Calculated properties

r2SCAN run on LaFeGa in C2/m finished: volume dependence of the magnetic moment, ∂ln m/∂ln V = 0.99, inverse volume compressibility = 52.9 GPa
r2SCAN run on LaTiMnGe2 in I-4m2 finished: volume dependence of the magnetic moment, ∂ln m/∂ln V = 0.77, inverse volume compressibility = 85.7 GPa